* Ba2 In1 Sc1 Se5 (Cmc21): r2SCAN+rVV10 unit cell volume (Z = 4) 1036 Å³
* AgPbZnCl5 (C2/c): r2SCAN+rVV10 unit cell volume 883.8 Å³, number of atoms in the cell 32
* NiGeP3 (Cc): DFT-r2SCAN unit cell volume 319.7 Å³, number of atoms in the cell 20
* Ca9 Cd1 O10 (C2/m): DFT-r2SCAN unit cell volume (Z = 2) 547.2 Å³
* Cd3 Mg2 S1 Se4 (R3m): DFT (LDA) unit cell volume (hexagonal axes) 783.9 Å³, number of atoms in the cell 30
* Se3 Sn1 Zn1 (R-3): MACE-MPA-0 (machine-learned potential) unit cell volume (hexagonal axes, 30 atoms) 804.3 Å³
* ZnIn2S4 (indium zinc sulfide) (Pc): r2SCAN+rVV10 unit cell volume 332.6 Å³, number of atoms in the cell 14
* Mo2N (I41/amd): r2SCAN+rVV10 unit cell volume (12 atoms) 142.6 Å³
* Co3 Ga1 Ru2 (Cmmm): DFT-PBEsol unit cell volume 142.2 Å³, number of formula units Z 2, volume per atom 11.85 Å³
* full-Heusler Fe2TiGe (Fm-3m): DFT-r2SCAN unit cell volume (Z = 4) 188.6 Å³
* CoAl (cobalt monoaluminide) (P213): HSEsol unit cell volume (8 atoms) 91.18 Å³
* CsSnI3 (cesium tin triiodide) (C2/m): r2SCAN+rVV10 unit cell volume (Z = 4) 931.8 Å³
* Ru2 Ta3 (R-3m): DFT-r2SCAN unit cell volume (hexagonal axes, Z = 6) 482.1 Å³, volume per atom 16.07 Å³
* Pb5Se3Te2 (Immm): MACE-MPA-0 (machine-learned potential) unit cell volume 647.5 Å³, number of atoms in the cell 20
* Cu4 K1 Nb2 S8 Tl1 (Pm): SevenNet-0 (machine-learned potential) unit cell volume 391.9 Å³, number of atoms in the cell 16
* Lu1 P5 Y4 (I4/m): DFT-r2SCAN unit cell volume 451.5 Å³, number of atoms in the cell 20, volume per atom 22.57 Å³
* trigonal elemental selenium: RPBE (remark: it relaxed far from the starting structure) unit cell volume (3 atoms) 162.8 Å³
* Ba2 O9 Sn3 Sr1 (Cmmm): rigid-ion Morse (force field) unit cell volume (Z = 2) 415.4 Å³
* Ge2 Te3 (R-3): r2SCAN+rVV10 unit cell volume (hexagonal axes) 1008 Å³, number of atoms in the cell 30
* Au1 Br1 Cl2 (C2/m): rev-vdW-DF2 unit cell volume (16 atoms) 453.6 Å³
* Cd2 Ge1 Sn1 Sr3 (C2/c): DFT-PBEsol (remark: doubtful: it relaxed to a cell whose proportions differ from the given one's by over 8%) unit cell volume (Z = 4) 869.4 Å³
* Ga2SnBi2 (I4/mmm): DFT-r2SCAN unit cell volume (Z = 2) 262.3 Å³
* Hf2 S1 Se5 Zr1 (P3m1): PET-OMat-S+D3(BJ) (machine-learned potential) unit cell volume (9 atoms) 214.8 Å³
* NaAsS2 (Pm): r2SCAN+rVV10 unit cell volume (Z = 1) 87.53 Å³